r²SCAN gives CaO₈W₂Zn (I-4, tetragonal) a unit-cell volume (24 atoms) of 285.6 Å³.
GGA-PBE gives C₅PbSi₄ (P3m1, trigonal) a unit-cell volume of 120.3 Å³, a number of formula units Z of 1 and a volume per atom of 12.03 Å³.
GGA-PBEsol predicts that Ga5AlSb6 (Cm) has a unit cell volume of 688.4 Å³ and a number of formula units Z of 2.
r2SCAN+rVV10 predicts that FHg₄ISe₃ (P-43m, cubic) has a unit-cell volume of 258.5 Å³ and a number of formula units Z of 1.
AM05 predicts that Pd (Cmcm) has a volume of the unit cell (4 atoms) of 60.65 Å³.
r²SCAN predicts that LuPt (Pnma, orthorhombic) has a volume of the unit cell of 165.6 Å³ and a number of formula units Z of 4.
r2SCAN+rVV10 predicts that Ga₂Te₃ (Cc, monoclinic) has a conventional cell volume of 626.6 Å³ and a number of formula units Z of 4.
r2SCAN+U gives Cs2RbCrO4 (C2) a conventional cell volume (16 atoms) of 367.2 Å³ and a volume per atom of 22.95 Å³.
HSE gives FeGa2Al6 (P-62m) a conventional cell volume (9 atoms) of 141.1 Å³.
r2SCAN+rVV10 predicts that BiKZn (P6₃/mmc, hexagonal) has a cell volume (6 atoms) of 195.8 Å³.
r²SCAN predicts that Au₂MgSc (P6₃/mmc, hexagonal) has a volume of the unit cell (8 atoms) of 153.8 Å³ and a volume per atom of 19.23 Å³.
GGA-PBEsol gives Cu₂Hf₂Pd (I4/mmm, tetragonal) a unit cell volume (Z = 2) of 158.7 Å³ and a volume per atom of 15.87 Å³.
r2SCAN+rVV10 gives CaCl₆Cs₂Mg (Fm-3m, cubic) a cell volume (40 atoms) of 1121 Å³.
GGA-PBEsol predicts that Cu5AuIn2 (I4/mmm) has a unit-cell volume of 230.6 Å³ and a number of formula units Z of 2.
vdW-DF3-opt1 predicts that GaPt₂SrTi (I-4m2, tetragonal) has a unit cell volume of 197.7 Å³ and a number of atoms in the cell of 10.
SevenNet-0 (machine-learned potential) predicts that AgBr₆NaPt (P312, trigonal) has a cell volume of 273.1 Å³, a number of formula units Z of 1 and a volume per atom of 30.34 Å³.
PET-OMat-S (machine-learned potential) predicts that Ba4Si7Ge (C2) has a conventional cell volume of 628.2 Å³ and a number of formula units Z of 2.
r²SCAN predicts that AlHf₃N (Cmcm, orthorhombic) has a unit-cell volume (20 atoms) of 332.4 Å³.
optPBE-vdW predicts that S₂Se₅TeZr₄ (P3m1, trigonal) has a cell volume (12 atoms) of 317.7 Å³.
PET-OMat-S+D3(BJ) (machine-learned potential) predicts that SSeW (R3m, rhombohedral) has a conventional cell volume (hexagonal axes) of 168.1 Å³ and a number of formula units Z of 3.
RPBE predicts that CGeTi₂ MAX phase (P6₃/mmc, hexagonal) has a unit cell volume (Z = 2) of 110.0 Å³.
rev-vdW-DF2 gives As₂Ru (Cmce, orthorhombic) a unit cell volume of 200.5 Å³ and a number of formula units Z of 4.
DFT-LDA predicts that Hf₄N₅Zr (I4/mmm, tetragonal) has a conventional cell volume of 224.4 Å³ and a number of formula units Z of 2.
r²SCAN gives SrMg8Ag4 (I4/mmm) a unit-cell volume of 560.0 Å³, a number of formula units Z of 2 and a volume per atom of 21.54 Å³.